Computed values

formula	symmetry	system	method	remark	surface energy [J/m²]	experiment
Ir1 Ni1 Y2	Amm2, #38	(010)-oriented surface, t_film = 11.6 Å	r²SCAN	-	1.47	-
Al1 H4 Li1	P2_12_12, #18	(100)-oriented surface	r²SCAN	-	0.47	-
Ag1 La3 S7 Si1	P6_3, #173	(10-11)-oriented surface	r²SCAN	-	0.72	-
Al8 Cr4 Tb1	I4/mmm, #139	(101)-oriented surface	r²SCAN	-	1.64	-
La2 O4 Te1 Th1	P4/mmm, #123	(001)-oriented surface	r2SCAN+rVV10	-	0.92	-
beta-Zr	Im-3m	(110) surface, ending in Zr over Zr	r²SCAN	-	1.56	Zr (α (hcp), P63/mmc): mean surface energy = 1.9 J/m²
Be1 Cd1 Te2	Pna2_1, #33	(210)-oriented surface	r2SCAN+rVV10	-	0.41	-
Sb1 Te1	Fm-3m, #225	(100)-oriented surface	r2SCAN+rVV10	-	0.35	-
Ag3 Ca1 Sr2	P-3m1, #164	(10-10)-oriented surface, t_film = 9.3 Å	HSE	doubtful: it includes the strain energy of another functional's geometry	0.56	-
Ag1 Cu6	Immm, #71	(100)-oriented surface, t_film = 6.6 Å	HSE	doubtful: it includes the strain energy of another functional's geometry	1.32	-
AgInSe2	Pna21	(010) surface, 4.3 Å film	GGA-PBEsol	-	0.30	-
C4 Ti3 W1	I4/mmm, #139	(100)-oriented surface, t_film = 4.3 Å	PET-OMat-S (machine-learned potential)	-	1.57	-
As1 Ge1 Pd2	Pmn2_1, #31	(101)-oriented surface	r²SCAN	-	0.72	-
Al7 Ga1 La7 O24 Pb1	R3, #146	(01-12)-oriented surface	r²SCAN	may be polar	1.61	-
Ca1 Pd1 Sn2	Cmcm, #63	(001)-oriented surface, terminated by Sn over CaPd	r²SCAN	-	0.79	-
In1 Ir8	I4/mmm, #139	(100)-oriented surface, t_film = 8.2 Å	GGA-PBEsol	-	3.14	-
Sc2 Ti1 Zn3	P4/mmm, #123	(101)-oriented surface, t_film = 12.3 Å	SOGGA	doubtful: it includes the strain energy of another functional's geometry	1.93	-
Ba1 Te3	P-42_1m, #113	(301)-oriented surface	r²SCAN	perhaps lowered by a distortion	0.35	-
Ca1 Ge1 N1	C2/m, #12	(13-1)-oriented surface	r²SCAN	-	0.51	-
zinc blende MnTe	-	(331)-oriented surface	r²SCAN	may be polar	0.48	-
Ag2SnTeS2	Imm2	(010) surface	r²SCAN	-	0.26	-
La16CuO16Se3S8	Cm	(023) surface	r²SCAN	-	0.69	-
Au1 O6 Sc3	P-1, #2	(1-10)-oriented surface, terminated by half a plane of O over O	r²SCAN	-	1.11	-
Mg3Pd4Ga	I4/mmm	(001) surface, ending in half a plane of MgGa over 2 Pd	r²SCAN	-	1.52	-
BaDy2MnO5	Pnma	(210) surface	r2SCAN+U	-	1.19	-
La8CoRuRh2	P2/m	(001) surface, ending in half a plane of Rh over 2 La	r²SCAN	-	0.95	-
Ac4 Ba1 Ni1 S4	Cmcm, #63	(010)-oriented surface, without spin polarization	r²SCAN	-	0.35	-
Au1 Cu18 P18 Sr17	C2, #5	(20-1)-oriented surface	r²SCAN	-	0.92	-
Ag2SnTe2Se	Cmc21	(201) surface	r²SCAN	perhaps lowered by a distortion	0.26	-
Hf2W3Re	R-3m	(11-23) surface	r²SCAN	-	3.28	-
As3 Ga2 In3 P2	Cm, #8	(010)-oriented surface, t_film = 4.1 Å	r²SCAN	-	0.52	-
Cu4MnTe4	I-42m	(001) surface, 5.9 Å film	PBEsol+SOC	-	0.58	-